First-principles data

DFT (r2SCAN) gives monoclinic MgSSeTe2Zn3 (Pm, no. 6) a mean distance from the Zn site to its 4 nearest neighbours of 2.543 Å.